DFT results

crystal  symmetry  system  theory  result
Mo2CuKO4  P-3m1  temperature: 300  Boltzmann equation in PET-OMat, on a structure that the potential relaxed and DFT didn't  mean lattice thermal conductivity at 300 K by the Boltzmann equation in a learned potential 16.28 W/(m K); lattice thermal conductivity in its best direction at 300 K by the Boltzmann equation in a learned potential 20.78 W/(m K); lattice thermal conductivity in its worst direction at 300 K by the Boltzmann equation in a learned potential 7.26 W/(m K); ratio of the best direction's lattice thermal conductivity to the worst's at 300 K by the Boltzmann equation in a learned potential 2.86; mean lattice thermal conductivity with one isotope of each element at 300 K by the Boltzmann equation in a learned potential 17.26 W/(m K); mean width of the phonons, as a share of their frequency, at 300 K by the Boltzmann equation in a learned potential 0.85 %
Sc3Zr3MnAs2  P-62m  -  DFT-r2SCAN  nearest neighbours (Sc–Mn) 2.64 Å; nearest neighbours (Sc–As) 2.81 Å; nearest neighbours (Zr–As) 2.93 Å
C14H16N14Zn  C2/m  -  r²SCAN+rVV10  electron mass (at 2° from c) 1.5 m_e; electron mass (along b) 1.9 m_e; electron mass (at 2° from the normal to the bc plane) 4.8 m_e
Na2Cs2OAt2  I4/mmm  -  PET-MAD-S 1.6+D3(BJ) (machine-learned potential)  lowest optical phonon at the zone centre (negative if imaginary) -75.22 cm⁻¹
Sr4PbSeI2  P2/m  -  DFT-PBEsol  formation energy -1.40 eV/atom
BiHfSc  P4/nmm  -  WC  formation energy -0.44 eV/atom
Sm2Te (0001)  R-3m  -  the study of adsorption in HSE06+D4 (starting from r²SCAN's structures)  adsorption energy of O by HSE06+D4 -3.74 eV; adsorption energy of S by HSE06+D4 -4.57 eV; adsorption energy of O less that of S by HSE06+D4 0.832 eV
Cd2Zn3S3Se2  Imm2  -  Stillinger-Weber (force field)  bulk modulus 69 GPa